First-principles data

DFT-r2SCAN gives PtAgO2 (P2/m) a unit-cell volume of 109.1 Å³ and a number of atoms in the cell of 8.

DFT-r2SCAN gives Sc4Au3Cu (P4/mmm) a volume of the unit cell of 150.7 Å³ and a number of formula units Z of 1.

DFT-r2SCAN gives LuCuO2 (P42/mmc) a volume of the conventional unit cell of 149.4 Å³ and a number of formula units Z of 2.

DFT (LDA) predicts that V2CGa (R-3m) has a conventional cell volume (hexagonal axes, Z = 3) of 137.1 Å³.

DFT-PBEsol gives 2H-aluminum monophosphide a volume of the conventional unit cell (4 atoms) of 81.81 Å³.

PBE0 gives barium disilicate (Pnma) a unit cell volume (32 atoms) of 487.7 Å³ and a volume per atom of 15.24 Å³.

r2SCAN+rVV10 gives Cs4NpO5 (I4/m) a unit cell volume of 489.6 Å³ and a number of formula units Z of 2.

r2SCAN+D3(BJ)-ATM gives TlInTi2O7 (C2) a unit-cell volume of 308.6 Å³ and a number of atoms in the cell of 22.

DFT-r2SCAN predicts that Ti2CuC (P63/mmc) has a unit cell volume (Z = 2) of 103.3 Å³.

optB86b-vdW gives La2AgPb (Fm-3m) a conventional cell volume of 470.8 Å³, a number of atoms in the cell of 16 and a volume per atom of 29.42 Å³.

DFT-HSE06 gives CaGaH5 (P21) a unit cell volume (Z = 2) of 149.5 Å³ and a volume per atom of 10.68 Å³.

r2SCAN+U predicts that AgMnFeO4 (P2/m) has a unit-cell volume (7 atoms) of 91.91 Å³.

DFT-r2SCAN predicts that Co15Ni2Pd (P-62m) has a conventional cell volume (Z = 1) of 196.4 Å³.

PET-OMat-S (machine-learned potential) predicts that LaPt4Pd (P6/mmm) has a unit cell volume of 226.8 Å³ and a number of atoms in the cell of 12.

PET-OMat-S+D3(BJ) (machine-learned potential) predicts that HfPtSe4 (P2/m) has a volume of the conventional unit cell of 135.7 Å³ and a number of atoms in the cell of 6.

DFT-PBEsol gives CsSrCaO6Cl (R3) a unit cell volume (hexagonal axes) of 455.7 Å³ and a number of formula units Z of 3.